Simulation summary

compound	symmetry	theory	result
PtTe2 on PbI2	-	HSE06 with r²SCAN's spin-orbit shift	calculated bandgap of PbI2 2.54 eV; calculated bandgap of PtTe2 0.646 eV
triclinic Bi14PdBr16	P-1	r²SCAN+rVV10	second-order elastic constant C45 1.9 GPa; second-order elastic constant C46 -0.6 GPa; second-order elastic constant C56 -1.3 GPa